## D03 triiron silicide, -2.4% uniaxial strain along [001], other dimensions held
MVS results
density of states within about 0.2 eV of the Fermi level: 0.710 states/eV per atom
mean Fermi velocity: 4.140 10⁵ m/s
spin polarisation near the Fermi level: -49.79 %
largest spin moment on one atom: 2.692 μB
experiment: unstrained Fe3Si (Cu2MnAl type, Fm-3m): ordered moment = 2.15 μB (for Fe, Fe II site)

## PuSrCsCl₆ (P3̄1c)
r2SCAN+rVV10 results
volume: 37 Å³ per atom

## TmAgSi (P-62m)
r2SCAN + SOC results
remark: The undoped crystal's own electrons and holes change the coefficient by 10 μV/K or more up to 10²¹ per cm³ at 300 K, up to 10²¹ at 600 K and up to 10²¹ at 900 K, and the second set's often at heavier doping and lower temperature too. Those values, of which some even have their sign reversed, hang on the overlap, and on giving electrons and holes the same relaxation time. r2SCAN can close a real gap. In the DFT code and without spin-orbit coupling, HSE06 gives these bands no gap
undoped conductivity over relaxation time (a, 300 K): 26 ×10¹⁸ per Ω m s
undoped conductivity over relaxation time (a, 600 K): 28 ×10¹⁸ per Ω m s
undoped conductivity over relaxation time (a, 900 K): 31 ×10¹⁸ per Ω m s
undoped conductivity over relaxation time (c, 300 K): 75 ×10¹⁸ per Ω m s
undoped conductivity over relaxation time (c, 600 K): 82 ×10¹⁸ per Ω m s
undoped conductivity over relaxation time (c, 900 K): 91 ×10¹⁸ per Ω m s

## PaMnGe₂O₈ (I4̄m2)
HSE results
sizes of the largest moments within atomic spheres (Mn): 3.60 μB

## HgCa₂₆O₂₇ (Fm3̄m)
r2SCAN0 results
calculated band gap: 5.4 eV

## Mg₂C₃ (magnesium sesquicarbide) (Pnnm), N-for-C substitution, site 4g at 0.21 0.88 0
r2SCAN with HSE06 band edges results
remark: further charges may be stable
unpaired electrons (charge +1): 0.00
unpaired electrons (charge 0): 1

## HgMgO₂ (R3̄m), at 8 GPa
HSE results
volume: 13 Å³ per atom

## In₂CuAgS₄ (I4̄)
HSE06 + SOC results
undoped carriers of each sign (900 K): 1.8e+16 per cm³

## Ta₂La₂CaN₆ (I4/mmm)
r²SCAN results
calculated band gap: 0.3 eV

## Sc3Ti5N8 (R-3m), (0001) surface, ending in half a plane of Ti over 4 N
r²SCAN results
work function: 3.7 eV

## BiCuS2 (Pnma), Cu on Bi's site, in the growth that favours it most
r2SCAN+rVV10 with HSE06 band edges results
remark: further charges may be stable
formation energy with Fermi level at valence band top (charge 0): 1.67 eV
formation energy with Fermi level at valence band top (charge -1): 1.68 eV
formation energy with Fermi level at valence band top (charge -2): 1.87 eV

## PuCoCdO₆ (P3̄1c)
HSE results
calculated least direct gap: 2.42 eV

## Bi₂In₃Sr₂ (C2/m)
r2SCAN+rVV10 results
states at the Fermi level: 0.41 per eV per atom

## Nb₃In/O-terminated diamond (111)
r2SCAN with HSE06 band edges results
remark: this method failed its lab check
electron barrier: 3.57 eV
hole barrier: 1.73 eV

## Ca2Ce3PuN6 (C2/m)
r²SCAN results
field gradient Vzz (Ca): -0.26 ×10²¹ V/m²
field gradient's asymmetry (Ca): 0.04
quadrupole coupling size (Ca): 0.252 MHz
highest NQR line (Ca): 0.054 MHz

## Zr₃₂Ga₈BN₂₄ (P6̄m2), no spin
r²SCAN results
volume: 14 Å³ per atom